crystal, space group, functional, result
As2Te3(201) with an AlInP2(100) [zincblende (110)] overlayer, -, r2SCAN+rVV10 with HSE06 band edges, barrier height for holes going from AlInP2 to As2Te3 -0.42 eV; barrier height for electrons going from As2Te3 to AlInP2 1.10 eV
C10H20I8S4, P-1, r2SCAN+rVV10, closest C–H contact distance 1.09 Å; closest C–S contact distance 1.81 Å; closest S–I contact distance 2.74 Å; nearest-neighbour I–I distance 2.83 Å
LiLaHf2N4, Cmcm, DFT-r2SCAN, electron effective mass 0.40 m_e
triclinic C20H20N4O18Tb2, P-1, r2SCAN+rVV10, N_V (300 K) 7.3e+20 per cm³; energy separation ΔE to the next valence band 0.12 eV